crystal; symmetry; method; result
Ni3Sb2; Ibam, No. 72; r2SCAN meta-GGA; "energy above the ground-state hull 84 meV atom⁻¹; cohesive energy Ec 3.93 eV/atom; N(EF) 0.42 per eV per atom; bare electronic specific heat coefficient γ 4.95 mJ/(mol K²); crystal density 8.86 g cm⁻³; formation enthalpy with spin-orbit coupling -0.116 eV/atom"
In2Au8Si; Cm, No. 8; r2SCAN meta-GGA; "energy above the ground-state hull 44 meV atom⁻¹; cohesive energy Ec 3.42 eV/atom; N(EF) 0.27 per eV per atom; bare electronic specific heat coefficient γ 7.0 mJ/(mol K²); crystal density 14.54 g cm⁻³; formation enthalpy with spin-orbit coupling -0.072 eV/atom"
AlPd4Ca2Si3; P-4m2, No. 115; r2SCAN meta-GGA; "energy above the ground-state hull 44 meV atom⁻¹; cohesive energy Ec 4.62 eV/atom; N(EF) 0.48 per eV per atom; bare electronic specific heat coefficient γ 11.4 mJ/(mol K²); crystal density 5.79 g cm⁻³"
Pd6HoNaO8; Pm-3, No. 200; r2SCAN meta-GGA; "energy above the ground-state hull 0.0 meV atom⁻¹; N(EF) 0.14 per eV per atom; bare electronic specific heat coefficient γ 5.4 mJ/(mol K²); crystal density 8.35 g cm⁻³"
Pd4Rh2La2B; P4/mmm, No. 123; r2SCAN meta-GGA; "energy above the ground-state hull 0.0 meV atom⁻¹; cohesive energy Ec 5.40 eV/atom; N(EF) 0.19 per eV per atom; bare electronic specific heat coefficient γ 4.14 mJ/(mol K²); crystal density 10.03 g cm⁻³"
PtRhLa2P2; P-6m2, No. 187; r2SCAN meta-GGA; "energy above the ground-state hull 2 meV atom⁻¹; cohesive energy Ec 5.77 eV/atom; N(EF) 0.26 per eV per atom; bare electronic specific heat coefficient γ 3.72 mJ/(mol K²); crystal density 8.43 g cm⁻³; formation enthalpy with spin-orbit coupling -1.466 eV/atom"
NbW3Fe8; P3m1; r2SCAN meta-GGA; "energy above the ground-state hull 113 meV atom⁻¹; cohesive energy Ec 5.55 eV/atom; N(EF) 0.56 per eV per atom; bare electronic specific heat coefficient γ 16.0 mJ/(mol K²); crystal density 11.5 g cm⁻³; formation enthalpy with spin-orbit coupling 0.098 eV/atom"
NbSiAs; P4/nmm, No. 129; r2SCAN meta-GGA; "energy above the ground-state hull 0.0 meV atom⁻¹; cohesive energy Ec 5.30 eV/atom; N(EF) 0.17 per eV per atom; bare electronic specific heat coefficient γ 1.23 mJ/(mol K²); crystal density 6.69 g cm⁻³"
Mg3Ni4Ga; I4/mmm; r2SCAN meta-GGA; "energy above the ground-state hull 80 meV atom⁻¹; cohesive energy Ec 3.52 eV/atom; N(EF) 0.45 per eV per atom; bare electronic specific heat coefficient γ 8.48 mJ/(mol K²); crystal density 5.96 g cm⁻³"
Ca4Sr5; I4/mmm, No. 139; r2SCAN meta-GGA; "energy above the ground-state hull 29 meV atom⁻¹; cohesive energy Ec 1.90 eV/atom; N(EF) 1.22 per eV per atom; bare electronic specific heat coefficient γ 25.83 mJ/(mol K²); crystal density 2.19 g cm⁻³"
Ru2PaGd; P4/mmm, No. 123; r2SCAN meta-GGA; "energy above the ground-state hull 39 meV atom⁻¹; cohesive energy Ec 6.19 eV/atom; N(EF) 0.73 per eV per atom; bare electronic specific heat coefficient γ 6.92 mJ/(mol K²); crystal density 12.03 g cm⁻³; formation enthalpy with spin-orbit coupling -0.476 eV/atom"
Zr4MoAl3; P4/mmm; r2SCAN meta-GGA; "energy above the ground-state hull 111 meV atom⁻¹; cohesive energy Ec 5.24 eV/atom; N(EF) 0.55 per eV per atom; bare electronic specific heat coefficient γ 10.24 mJ/(mol K²); crystal density 5.87 g cm⁻³"
ZnPtRhV; P4mm, No. 99; r2SCAN meta-GGA; "energy above the ground-state hull 34 meV atom⁻¹; cohesive energy Ec 4.88 eV/atom; N(EF) 0.39 per eV per atom; bare electronic specific heat coefficient γ 3.64 mJ/(mol K²); crystal density 12.41 g cm⁻³; formation enthalpy with spin-orbit coupling -0.555 eV/atom"
SrFe2IrO6(O2); P-1; r²SCAN+U; "energy above the ground-state hull 142 meV atom⁻¹; N(EF) 0.06 per eV per atom; bare electronic specific heat coefficient γ 1.8 mJ/(mol K²); crystal density 5.84 g cm⁻³; formation enthalpy with spin-orbit coupling -1.438 eV/atom"
Rh2Mg5Y; Immm, No. 71; r2SCAN meta-GGA; "energy above the ground-state hull 68 meV atom⁻¹; cohesive energy Ec 3.31 eV/atom; N(EF) 0.44 per eV per atom; bare electronic specific heat coefficient γ 8.40 mJ/(mol K²); crystal density 4.24 g cm⁻³"
GaCo2La; R-3m, No. 166; r2SCAN meta-GGA; "energy above the ground-state hull 99 meV atom⁻¹; cohesive energy Ec 4.30 eV/atom; N(EF) 0.46 per eV per atom; bare electronic specific heat coefficient γ 4.36 mJ/(mol K²); crystal density 6.92 g cm⁻³"
La2Rh3ZnSi4; P-4m2; r2SCAN meta-GGA; "energy above the ground-state hull 64 meV atom⁻¹; cohesive energy Ec 5.35 eV/atom; N(EF) 0.54 per eV per atom; bare electronic specific heat coefficient γ 12.8 mJ/(mol K²); crystal density 7.12 g cm⁻³"
Al3PdIr2Y3; P-62m, No. 189; r2SCAN meta-GGA; "energy above the ground-state hull 48 meV atom⁻¹; cohesive energy Ec 5.54 eV/atom; N(EF) 0.52 per eV per atom; bare electronic specific heat coefficient γ 11.16 mJ/(mol K²); crystal density 8.03 g cm⁻³; formation enthalpy with spin-orbit coupling -0.924 eV/atom"
Am2BaS4; Pnma, No. 62; r²SCAN+rVV10; "energy above the ground-state hull 1 meV atom⁻¹; cohesive energy Ec 5.00 eV/atom; N(EF) 0.51 per eV per atom; bare electronic specific heat coefficient γ 8.40 mJ/(mol K²); crystal density 6.79 g cm⁻³; formation enthalpy with spin-orbit coupling -2.206 eV/atom"
CaZn3In; Cmme; r2SCAN meta-GGA; "energy above the ground-state hull 56 meV atom⁻¹; cohesive energy Ec 2.07 eV/atom; N(EF) 0.37 per eV per atom; bare electronic specific heat coefficient γ 4.35 mJ/(mol K²); crystal density 5.72 g cm⁻³"
Pt4IrRh5; P4/mmm, No. 123; r2SCAN meta-GGA; "energy above the ground-state hull 8 meV atom⁻¹; cohesive energy Ec 5.74 eV/atom; N(EF) 1.33 per eV per atom; bare electronic specific heat coefficient γ 31.3 mJ/(mol K²); crystal density 17.12 g cm⁻³; formation enthalpy with spin-orbit coupling -0.040 eV/atom"
Pt8Y3Sr; P3m1, No. 156; r2SCAN meta-GGA; "energy above the ground-state hull 110 meV atom⁻¹; cohesive energy Ec 6.01 eV/atom; N(EF) 0.57 per eV per atom; bare electronic specific heat coefficient γ 16.1 mJ/(mol K²); crystal density 13.92 g cm⁻³; formation enthalpy with spin-orbit coupling -1.020 eV/atom"
V3MnRh4; Pmc21; r2SCAN meta-GGA; "energy above the ground-state hull 25 meV atom⁻¹; cohesive energy Ec 5.30 eV/atom; N(EF) 0.64 per eV per atom; bare electronic specific heat coefficient γ 12.08 mJ/(mol K²); crystal density 9.44 g cm⁻³"
GaPtNiSc; P-3m1, No. 164; r2SCAN meta-GGA; "energy above the ground-state hull 47 meV atom⁻¹; cohesive energy Ec 5.14 eV/atom; N(EF) 0.58 per eV per atom; bare electronic specific heat coefficient γ 5.44 mJ/(mol K²); crystal density 9.73 g cm⁻³; formation enthalpy with spin-orbit coupling -0.830 eV/atom"
CuNiZrHf; Amm2, No. 38; r2SCAN meta-GGA; "energy above the ground-state hull 45 meV atom⁻¹; cohesive energy Ec 5.44 eV/atom; N(EF) 0.73 per eV per atom; bare electronic specific heat coefficient γ 6.92 mJ/(mol K²); crystal density 9.72 g cm⁻³; formation enthalpy with spin-orbit coupling -0.291 eV/atom"
Cu2AgRb3Br8; P-3m1, No. 164; r²SCAN+rVV10; "energy above the ground-state hull 43 meV atom⁻¹; cohesive energy Ec 2.91 eV/atom; N(EF) 0.36 per eV per atom; bare electronic specific heat coefficient γ 11.9 mJ/(mol K²); crystal density 4.26 g cm⁻³"
Zn2La2N3; C2/m, No. 12; r2SCAN meta-GGA; "energy above the ground-state hull 0.0 meV atom⁻¹; cohesive energy Ec 4.55 eV/atom; N(EF) 0.15 per eV per atom; bare electronic specific heat coefficient γ 2.45 mJ/(mol K²); crystal density 7.01 g cm⁻³"
HoAsSe; Pnma, No. 62; r2SCAN meta-GGA; "energy above the ground-state hull 0.0 meV atom⁻¹; N(EF) 0.008 per eV per atom; bare electronic specific heat coefficient γ 0.054 mJ/(mol K²); crystal density 8.03 g cm⁻³"
Ta2S; P4/nmm; r²SCAN+rVV10; "energy above the ground-state hull 50 meV atom⁻¹; cohesive energy Ec 7.28 eV/atom; N(EF) 0.61 per eV per atom; bare electronic specific heat coefficient γ 4.32 mJ/(mol K²); crystal density 12.9 g cm⁻³; formation enthalpy with spin-orbit coupling -0.703 eV/atom"
Eu4Ge4O11; Cmm2, No. 35; r2SCAN meta-GGA; "energy above the ground-state hull 149 meV atom⁻¹; cohesive energy Ec 5.27 eV/atom; N(EF) 0.97 per eV per atom; bare electronic specific heat coefficient γ 43.5 mJ/(mol K²); crystal density 7.77 g cm⁻³"
Sc5GaS4; I4/m; r2SCAN meta-GGA; "energy above the ground-state hull 17 meV atom⁻¹; cohesive energy Ec 5.31 eV/atom; N(EF) 0.34 per eV per atom; bare electronic specific heat coefficient γ 8.0 mJ/(mol K²); crystal density 3.82 g cm⁻³"
BiRhBa2N; P4/mmm, No. 123; r²SCAN+rVV10; "energy above the ground-state hull 77 meV atom⁻¹; cohesive energy Ec 4.28 eV/atom; N(EF) 0.39 per eV per atom; bare electronic specific heat coefficient γ 4.60 mJ/(mol K²); crystal density 7.22 g cm⁻³; formation enthalpy with spin-orbit coupling -0.770 eV/atom"